Simulation summary

SrLa2SnO6 [P21/c] was studied in PBEsol, where its unit cell volume equals 308.7 Å³, its number of formula units Z equals 2 and its volume per atom equals 15.44 Å³.
Ca2LaYAl4Si4 [C2/m] was studied in SevenNet-0 (machine-learned potential), where its unit cell volume equals 529.9 Å³ and its number of atoms in the cell equals 24.